Formula	Space group	System	Theory	Remark	Result	expt.
Cu2HgS2Se2Si	C2, #5	holes	r²SCAN + SOC	The undoped crystal's own electrons and holes change the coefficient by 10 μV/K or more up to 10¹⁸ per cm³ at 600 K and up to 10¹⁹ at 900 K, and the second set's often at heavier doping and lower temperature too. Those values, of which some even have their sign reversed, hang on the gap, and on giving electrons and holes the same relaxation time. r2SCAN usually makes a gap too narrow. HSE06 gives these bands a gap of 1.19 eV	maximum PF/τ at room temperature 22 ×10¹⁰ W/(m K² s); maximum PF/τ at 600 K 56 ×10¹⁰ W/(m K² s); maximum PF/τ at 900 K 76 ×10¹⁰ W/(m K² s)	-
GaNbO4	C2/m, #12	(001) face, 2 O termination above Ga	r²SCAN	-	specific surface energy 0.74 J/m²	-
Cd5Zn	P-6m2, #187	-	HSE06	-	calculated band gap 0.00 eV	-
O3SiZn ilmenite	-	-	HSE06	-	electronic dielectric constant 3.43; refractive index n 1.85; n_max − n_min 0.016; reflectance in the transparent region below the gap 0.089; electronic dipole polarizability 4.79 Å³ per formula unit	O3SiZn (amorphous): refractive index = 1.65 (at 589 nm)
Nb4NiSi	P4/mcc, #124	-	r²SCAN	-	Fermi-level DOS projected onto Nb 4d orbitals (per eV per Nb atom) 0.99; Fermi-level DOS projected onto Ni 3d orbitals (per eV per Ni atom) 0.53; Fermi-level DOS projected onto Si 3p orbitals (per eV per Si atom) 0.065	-
AgAl6Zn	Amm2, #38	-	r²SCAN	-	R(450 nm) 84 %; R(550 nm) 81 %; R(633 nm) 83 %; R(650 nm) 83 %	-
MgO6OsSr	P312, #149	-	r²SCAN shifted to the HSE06 gap	-	static refractive index n(0) 2.35; electronic dielectric constant 5.50; refractive index at 589 nm 2.62; birefringence in the long-wavelength limit 0.018; birefringence at a wavelength of 589 nm 0.013; direct-transition absorption onset at α = 1 × 10⁴ cm⁻¹ 2.67 eV	-
LiO8Sb3	P2_1/c, #14	-	HSE06	-	calculated Eg^dir 3.18 eV	-
Pd3PtSn4Sr2	P-4m2, #115	-	r²SCAN	-	small-sphere absorption in water over the 400–700 nm range 36 μm²/μm³; small-sphere absorption in water over the 700–1350 nm range 4.2 μm²/μm³	-
CuGeAsS	R3m	N on S's site	r²SCAN with HSE06 band edges	-	charge-state transition level (0/-1) referenced to the VBM 0.07 eV; charge-state transition level (0/-1) under the CBM 0.32 eV	-
MgHfO3	R-3	(01-12) surface, ending in 2 O over MgHf, from the bulk band edges	HSE06	-	surface ionization potential (IP) 7.15 eV	-
YZrPd4Al2	P-6m2	-	r²SCAN	-	R(450 nm) 46 %; R(550 nm) 37 %; R(633 nm) 43 %; R(650 nm) 47 %	-
Bi6O20P4Sr	P-1, #2	nitrogen at the oxygen position, 2i site, fractional coordinates 0.32, 0.91, 0.9, growth regime where this defect forms most readily	r²SCAN with HSE06 band edges	further charges may be stable	formation energy in the +3 charge state with the Fermi level at the valence band maximum -1.60 eV; formation energy in the +1 charge state with the Fermi level at the valence band maximum 2.29 eV; formation energy in the 0 charge state with the Fermi level at the valence band maximum 3.44 eV; formation energy in the -1 charge state with the Fermi level at the valence band maximum 4.88 eV	-
Ge(111) [Fd-3m]/InN(10-10) [P6_3mc] heterojunction	-	-	r²SCAN+rVV10 with HSE06 band edges	-	valence band offset Ev(film) − Ev(substrate) 1.43 eV; conduction band offset Ec(film) − Ec(substrate) 1.42 eV	-
Cu2Mn3NiO8	R-3m, #166	-	r²SCAN	-	formation energy relative to the convex hull 0.0 meV/atom; E_coh 4.82 eV per atom; theoretical density 5.69 g/cm3	-
Ir3Mg	Imm2, #44	-	r²SCAN	-	R(450 nm) 63 %; R(550 nm) 62 %; R(633 nm) 64 %; R(650 nm) 65 %	-
La2Au2Al	P4/mbm	(101) surface, 10.8 Å film	HSE06	-	calculated band gap 0.00 eV	-
CoFe15	Pm-3m, #221	-	r²SCAN	-	mean phonon frequency ⟨ω⟩ for Fe atoms 220 1/cm; mean phonon frequency ⟨ω⟩ for Co atoms 223 1/cm	-
CrCoPt2	P4/mmm	-	HISS	doubtful: the cell isn't fully relaxed	electronic density of states near the Fermi level (within about 0.2 eV) 0.451 states/eV per atom; spin polarization near the Fermi level 19.98 %; highest spin moment of any atom 3.641 μ_B	-
Sn2OF5	C2/m	(001) surface, ending in half a plane of Sn over F, from the bulk band edges	HSE06	-	surface ionization potential (IP) 7.50 eV	-
SbSc4Se2	Cmcm, #63	-	r²SCAN	-	plasma frequency 2.08 eV; root mean square (RMS) electron velocity on the Fermi surface 2.41 ×10⁵ m/s; ρ·λ 29.8 ×10⁻¹⁶ Ω m²; ħω_p,min 1.81 eV; largest principal plasma frequency 2.28 eV; ρ0λ along the best axis 24.5 ×10⁻¹⁶ Ω m²	-
Ag3Mg4Sn	R-3m, #166	-	r²SCAN	-	small-sphere absorption in water over the 400–700 nm range 9.7 μm²/μm³; small-sphere absorption in water over the 700–1350 nm range 3.2 μm²/μm³	-
SnPtO4	Cmmm	(100) surface, 13.1 Å film	LDA	-	workfunction 7.14 eV	-
AlFeIr2	Fm-3m, #225	-	r²SCAN	-	real part of the dielectric function at 633 nm 18; optical dielectric constant (imaginary part, 633 nm) 22	-